DFT results

thallium(I) hexafluorosilicate (Tl2SiF6) (space group Fm-3m) | r²SCAN+rVV10 | net magnetic moment: 0.0 μB/atom
RuRb2Cl4F2 (space group C2/m) | r²SCAN+rVV10 | energy above hull: 8 meV/atom | cohesive energy: 3.63 eV/atom | density: 3.43 g/cm³